Computed values

According to r2SCAN with HSE06 band edges, Fe vacancy in FeSbS in P21/c (remark: further charges may be stable) has an emission bandwidth at 300 K for hole capture by a center of charge 0 of 0.18 eV.
At the r2SCAN with HSE06 band edges level, a Na-for-Si substitution in 3C-SiC in No. 216 (remark: further charges may be stable) shows an emission bandwidth at 300 K for hole capture by a center of charge -1 of 0.43 eV.
At the r2SCAN+rVV10 with HSE06 band edges level, N on O's site in V2O5 in Pnma (site 4c at 0.07 0.25 0.54) (remark: further charges may be stable) shows an emission bandwidth at 300 K for hole capture by a center of charge -1 of 0.57 eV.
According to r2SCAN with HSE06 band edges, a Sb-for-Ge substitution in CaGeO3 in No. 2 (2i Wyckoff site with reduced coordinates (0.15, 0.91, 0.22)) (remark: further charges may be stable) has an emission bandwidth at 300 K for hole capture by a center of charge -1 of 0.70 eV.
At the r2SCAN with HSE06 band edges level, a N-for-O substitution in Bi6HfO8(PO4)2 in No. 5 (Wyckoff position 2b at (0, 0.76, 0.5)) (remark: further charges may be stable) shows a full width at half maximum of the emission band at 300 K for electron capture at charge 0 of 0.53 eV.
At the r2SCAN with HSE06 band edges level, an interstitial H atom in alumotantite (AlTaO4) (remark: further charges may be stable) shows an emission bandwidth at 300 K for hole capture by a center of charge 0 of 0.69 eV.
At the r2SCAN with HSE06 band edges level, C on N's site in α-P3N5 in C2/c (site 8f at 0.14 0.36 0.9) shows a full width at half maximum of the emission band at 300 K for electron capture at charge 0 of 0.73 eV.
At the r2SCAN with HSE06 band edges level, a Li-for-Ca substitution in Ca3In2Si3O12 in No. 230 (remark: further charges may be stable) shows a full width at half maximum of the emission band at 300 K for electron capture at charge 0 of 0.76 eV.
At the r2SCAN with HSE06 band edges level, an O vacancy in BaGe4O9 in No. 150 (Wyckoff site 6g, x = 0.25, y = 0.51, z = 0.33) (remark: further charges may be stable) shows a full width at half maximum of the emission band at 300 K for electron capture at charge +1 of 0.77 eV.
At the r2SCAN with HSE06 band edges level, a S-for-O substitution in In2O3 in No. 60 (crystallographic site 8d, x/a = 0.15, y/b = 0.39, z/c = 0.4) (remark: further charges may be stable) shows a full width at half maximum of the emission band at 300 K for electron capture at charge +1 of 0.51 eV.
According to r2SCAN with HSE06 band edges, a Ho-for-Pb substitution in PbTeO3 in No. 76 has an emission bandwidth at 300 K for hole capture by a center of charge 0 of 0.70 eV.
According to r2SCAN+rVV10 with HSE06 band edges, a N-for-S substitution in Ba3ThSe5S2 in No. 44 has a full width at half maximum of the emission band at 300 K for electron capture at charge 0 of 0.50 eV.
At the r2SCAN with HSE06 band edges level, a F-for-Se substitution in TmAgSe2 in No. 19 (at (0.23, 0.58, 0.73), Wyckoff 4a) shows an emission bandwidth at 300 K for hole capture by a center of charge -1 of 0.41 eV.
According to r2SCAN+rVV10 with HSE06 band edges, a Sb-for-Se substitution in ZrSe3 in No. 11 (on the 2e position, fractional coordinates 0.61, 0.25, 0.83) has an emission bandwidth at 300 K for hole capture by a center of charge -1 of 0.23 eV.
According to HSE06 hybrid DFT, a Mg-for-Ga substitution in GaAlO3 in No. 155 (remark: further charges may be stable) has a full width at half maximum of the emission band at 300 K for electron capture at charge 0 of 0.77 eV.
According to r2SCAN with HSE06 band edges, an As-for-Se substitution in Al2Se3 in No. 9 (at (0.36, 0.41, 0.12), Wyckoff 4a) (remark: further charges may be stable) has a full width at half maximum of the emission band at 300 K for electron capture at charge 0 of 0.42 eV.
At the r2SCAN with HSE06 band edges level, a P antisite on the Al site in InAl2P3 in No. 9 (at (0.0, 0.42, 1), Wyckoff 4a) shows an emission bandwidth at 300 K for hole capture by a center of charge +1 of 0.32 eV.
According to r2SCAN with HSE06 band edges, Mg on Al's site in hexagonal BaAl2O4 in P63 (site 2b at 1/3 2/3 0.8) has a full width at half maximum of the emission band at 300 K for electron capture at charge 0 of 0.74 eV.
According to r2SCAN with HSE06 band edges, a F-for-S substitution in Y2ZnS4 in No. 62 (Wyckoff position 4c at (0.07, 0.25, 0.74)) has an emission bandwidth at 300 K for hole capture by a center of charge -1 of 0.56 eV.
According to r2SCAN+rVV10 with HSE06 band edges, Zr on Y's site in RbYS2 in R-3m (remark: further charges may be stable) has an emission bandwidth at 300 K for hole capture by a center of charge 0 of 0.35 eV.
At the r2SCAN with HSE06 band edges level, Rb vacancy in hexagonal RbMgF3 in P63/mmc (site 4f at 1/3 2/3 0.1) (remark: further charges may be stable) shows a full width at half maximum of the emission band at 300 K for electron capture at charge 0 of 0.98 eV.
At the r2SCAN with HSE06 band edges level, a Nb-for-Hf substitution in HfZr3O8 in No. 121 shows an emission bandwidth at 300 K for hole capture by a center of charge 0 of 0.63 eV.
According to r2SCAN with HSE06 band edges, a Ga antisite on the Na site in β-NaGaO2 (remark: further charges may be stable) has an emission bandwidth at 300 K for hole capture by a center of charge +1 of 0.56 eV.
At the r2SCAN+rVV10 with HSE06 band edges level, a F-for-Se substitution in BiAl2Se4 in No. 126 (remark: further charges may be stable) shows an emission bandwidth at 300 K for hole capture by a center of charge -1 of 0.57 eV.
According to r2SCAN with HSE06 band edges, a vanadium antisite on the Zn site in Zn4V2O9 in No. 4 (at (0.28, 0.7, 0.39), Wyckoff 2a) has a full width at half maximum of the emission band at 300 K for electron capture at charge +3 of 0.56 eV.
At the HSE06 hybrid DFT level, an interstitial Cu atom in B-Ta2O5 (remark: further charges may be stable) shows an emission bandwidth at 300 K for hole capture by a center of charge +1 of 0.72 eV.
According to r2SCAN with HSE06 band edges, Se vacancy in Zn4SeS3 in P-43m has an emission bandwidth at 300 K for hole capture by a center of charge +1 of 0.56 eV.
According to r2SCAN with HSE06 band edges, a Ba vacancy in Ba2Nb2O7 in No. 36 (at (0, 0.05, 0), Wyckoff 4a) has a full width at half maximum of the emission band at 300 K for electron capture at charge +1 of 0.78 eV.
According to r2SCAN+rVV10 with HSE06 band edges, a Sb antisite on the Al site in Al4Sb3As in No. 215 (remark: further charges may be stable) has an emission bandwidth at 300 K for hole capture by a center of charge 0 of 0.18 eV.
At the r2SCAN+rVV10 with HSE06 band edges level, the Hf self-interstitial in Tl2HfSe3 in No. 11 (remark: further charges may be stable) shows a full width at half maximum of the emission band at 300 K for electron capture at charge +3 of 0.23 eV.
At the r2SCAN+rVV10 with HSE06 band edges level, a Br antisite on the O site in WOBr4 in No. 79 shows an emission bandwidth at 300 K for hole capture by a center of charge 0 of 0.29 eV.
According to r2SCAN+rVV10 with HSE06 band edges, an O antisite on the Cl site in tetragonal BiOCl has a full width at half maximum of the emission band at 300 K for electron capture at charge 0 of 0.67 eV.